Calculated properties

Q: What does HSE06 give for monoclinic AcCuF6 (space group No. 12) (at 2.5 GPa)?
A: The longest distance from Ac to its first shell of neighbours is 2.687 Å and the change in volume is -2.300 %.